Calculated properties

Q: What does r²SCAN give for Rh2TaSi (I4/mmm)?
A: The volume is 14.3 Å³/atom.

Task: estimate the Boltzmann equation in r2SCAN+rVV10 result for BeZnGe2As4 (I-42m) (temperature: 750) (remark: without scattering by electrons).
Answer: mean lattice thermal conductivity at 750 K by the Boltzmann equation in r2SCAN 10.41 W/(m K), lattice thermal conductivity in its worst direction at 750 K by the Boltzmann equation in r2SCAN 8.65 W/(m K) and ratio of the best direction's lattice thermal conductivity to the worst's at 750 K by the Boltzmann equation in r2SCAN 1.31

Task: estimate the HSEsol result for CrHfAs2 (P-3m1) (+2% biaxial strain in the (0001) plane, other dimensions held).
Answer: magnetic moment 0.00 μB/atom

Task: estimate the r²SCAN result for YMgZn4 (F-43m).
Answer: interband ε2 (3 eV) 8.9 and interband ε2 (5 eV) 5.9